[HSE06] As1 Ga1, complex formed by B replacing Ga and a Ga-on-As antisite defect (B_Ga–Ga_As) (remark: B_Ga–Ga_As(-2) can rearrange into a lower defect; B_Ga–Ga_As can rearrange into a lower defect; shallow levels aren't counted): lowest stable charge = -2 e
[r²SCAN] rhombohedral B2 Ga5 In1 P8 (space group R3m, rhombohedral), +1.6% uniaxial strain along [0001], other dimensions held: mean distance to the nearest neighbour = 2.238 Å, shortest distance from B to its first shell of neighbours = 1.971 Å, longest distance from B to its first shell of neighbours = 1.972 Å